First-principles data

Compound; Space group; Method; Result; expt.
GaLa2P; Cmcm; DFT-r2SCAN; "resistivity ρa at room temperature 69 μΩ cm; 300 K resistivity in the b direction 1100 μΩ cm; ρc(300 K) 54 μΩ cm"; -
As2LaPt2Sr; P-3m1; PBEsol + spin-orbit coupling; "resistivity ρa at room temperature 22 μΩ cm; ρc(300 K) 620 μΩ cm"; -
B4Rh4Y; P4_2/nmc; DFT-r2SCAN; "resistivity ρa at room temperature 66 μΩ cm; ρc(300 K) 99 μΩ cm"; -
AlHfIr2; I4/mmm; DFT-r2SCAN; "resistivity ρa at room temperature 140 μΩ cm; ρc(300 K) 4.1 μΩ cm"; -
Ag3Sn; Imm2; PBEsol + spin-orbit coupling; "resistivity ρa at room temperature 7.7 μΩ cm; 300 K resistivity in the b direction 8.1 μΩ cm; ρc(300 K) 7.5 μΩ cm"; Ag3Sn (Cu3Ti type (oP8), Pmmn): resistivity 12.5 μΩ cm
RhSr4; Cmce; DFT-r2SCAN; "resistivity ρa at room temperature 22 μΩ cm; 300 K resistivity in the b direction 20 μΩ cm; ρc(300 K) 23 μΩ cm"; -
C54 titanium disilicide; Fddd; DFT-r2SCAN; "resistivity ρa at room temperature 10 μΩ cm; 300 K resistivity in the b direction 12 μΩ cm; ρc(300 K) 12 μΩ cm"; resistivity 16.9 μΩ cm (293 K), resistivity 17 μΩ cm
AgLaNi; Cmcm; DFT-r2SCAN; "resistivity ρa at room temperature 36 μΩ cm; 300 K resistivity in the b direction 51 μΩ cm; ρc(300 K) 34 μΩ cm"; -
OSc3Zn; Cmcm; DFT-r2SCAN; "resistivity ρa at room temperature 25 μΩ cm; 300 K resistivity in the b direction 250 μΩ cm; ρc(300 K) 73 μΩ cm"; -
LaPd4Sn2Y; P-6m2; PBEsol + spin-orbit coupling; "resistivity ρa at room temperature 18 μΩ cm; ρc(300 K) 52 μΩ cm"; -
La9In3N2; P-3m1; DFT-PBEsol; "resistivity ρa at room temperature 66 μΩ cm; ρc(300 K) 53 μΩ cm"; -
α-hafnium metal; -; DFT-r2SCAN; "resistivity ρa at room temperature 29 μΩ cm; ρc(300 K) 27 μΩ cm"; resistivity 32 μΩ cm (hexagonal, single crystal, in the basal plane, 273 K), resistivity 32.7 μΩ cm (hexagonal, single crystal, along c, 273 K)
La4Ni2Rh; Fdd2; DFT-r2SCAN; "resistivity ρa at room temperature 370 μΩ cm; 300 K resistivity in the b direction 280 μΩ cm; ρc(300 K) 360 μΩ cm"; -
Mg2Ga5; I4/mmm; DFT-r2SCAN; "resistivity ρa at room temperature 14 μΩ cm; ρc(300 K) 30 μΩ cm"; -
Al4CoGe2Y2; I4/mmm; DFT-r2SCAN; "resistivity ρa at room temperature 16 μΩ cm; ρc(300 K) 78 μΩ cm"; -
Ti3Ni4Zn; R-3m; DFT-r2SCAN; "resistivity ρa at room temperature 95 μΩ cm; ρc(300 K) 120 μΩ cm"; -